Computed values

| Formula | Symmetry | Theory | Result |
|---|---|---|---|
| orthorhombic NbMnC | Pnc2, no. 30 | SevenNet-0 (machine-learned potential) | cell volume 142.0 Å³; number of formula units Z 4 |
| tetragonal MnAlSn | I4mm, no. 107 | WC | cell volume 90.95 Å³; number of formula units Z 2 |
| ScGa2N3 | Cm | PBE | cell volume (Z = 4) 308.4 Å³; volume per atom 12.85 Å³ |
| WMoO6 | P4/mmm | PBE | cell volume (8 atoms) 111.6 Å³ |
| rhombohedral SrLaAsSe | R3m, no. 160 | r2SCAN+rVV10 | cell volume (hexagonal axes) 362.3 Å³; number of atoms in the cell 12; volume per atom 30.19 Å³ |
| tetragonal Mo2B | I4/mcm | HSE06 | cell volume (Z = 4) 143.6 Å³; volume per atom 11.97 Å³ |
| tetragonal ScZr2MgN | P4/mmm, no. 123 | rSCAN | cell volume 91.41 Å³; number of atoms in the cell 5 |
| orthorhombic Al3GaP3As | Pmm2, no. 25 | r2SCAN | cell volume 168.3 Å³; number of formula units Z 1 |
| MgZnS2 | Pmc21 | PBE | cell volume 173.0 Å³; number of formula units Z 2 |
| cubic RbVCl6 | F-43m, no. 216 | r2SCAN | cell volume (32 atoms) 960.0 Å³; volume per atom 30.00 Å³ |
| HfZr4S5Se5 | P3m1 | PBE+D3(BJ) | cell volume 344.0 Å³; number of formula units Z 1; volume per atom 22.93 Å³ |
| BePb4SSe4 | R3m | r2SCAN+SOC | cell volume (hexagonal axes) 973.1 Å³; number of formula units Z 3 |
| Pb2SSe | I-42d | B3LYP+SOC | cell volume (16 atoms) 636.1 Å³; volume per atom 39.76 Å³ |
| monoclinic In2Hf2O7 | C2/m, no. 12 | PBEsol | cell volume (Z = 2) 328.9 Å³; volume per atom 14.95 Å³ |
| Ga4CO4 | I-4 | PBEsol | cell volume 233.3 Å³; number of atoms in the cell 18; volume per atom 12.96 Å³ |
| triclinic Be16Si16BiAs15P16 | P1, no. 1 | r2SCANh | cell volume 1144 Å³; number of formula units Z 1 |
| tetragonal BeCu2GeS4 | I-42m, no. 121 | PET-OMAD-S (machine-learned potential) | cell volume 269.1 Å³; number of atoms in the cell 16 |
| trigonal CdHg3Zn4S8 | P3m1, no. 156 | SevenNet-0 (machine-learned potential) | cell volume (16 atoms) 374.0 Å³; volume per atom 23.38 Å³ |
| rhombohedral ScNaSSe | R3m, no. 160 | PBEsol | cell volume (hexagonal axes, Z = 3) 281.1 Å³; volume per atom 23.43 Å³ |
| Mo4S2SeTe5 | Pm | rev-vdW-DF2 | cell volume 274.4 Å³; number of atoms in the cell 12 |
| tetragonal LaCePd6 | P4/mmm, no. 123 | r2SCAN | cell volume (8 atoms) 144.9 Å³; volume per atom 18.11 Å³ |
| trigonal Y2MgZn3 | P-3m1, no. 164 | r2SCAN | cell volume 248.9 Å³; number of formula units Z 2 |
| tetragonal Ba2Pd3CuSn4 | P-4m2, no. 115 | r2SCAN | cell volume 243.1 Å³; number of formula units Z 1 |
| Np3Te4 | I-43d | r2SCAN+rVV10 | cell volume 842.8 Å³; number of formula units Z 4 |
| monoclinic PdRh3Te8 | C2/m, no. 12 | r2SCAN+rVV10 | cell volume (Z = 2) 580.3 Å³ |
| B2CTe | P3m1 | rev-vdW-DF2 | cell volume (4 atoms) 50.77 Å³ |
| monoclinic CsKAg4Te2Se | C2/m, no. 12 | r2SCAN+rVV10 | cell volume 1031 Å³; number of atoms in the cell 36; volume per atom 28.63 Å³ |
| orthorhombic Zn2TaN3 | Cmc21, no. 36 | r2SCAN | cell volume (24 atoms) 303.6 Å³; volume per atom 12.65 Å³ |
| trigonal Ga2SeS | P3m1, no. 156 | PET-MAD-S 1.6+D3(BJ) (machine-learned potential) | cell volume 182.5 Å³; number of formula units Z 2 |
| Ba5SeS4 | Immm | r2SCAN+rVV10 | cell volume 666.4 Å³; number of formula units Z 2 |
| monoclinic Ba4TeAt4 | C2/m, no. 12 | r2SCAN+rVV10 | cell volume (18 atoms) 842.0 Å³ |
| monoclinic CsO3Cl | P21/m, no. 11 | HSE06 | cell volume 234.0 Å³; number of atoms in the cell 10 |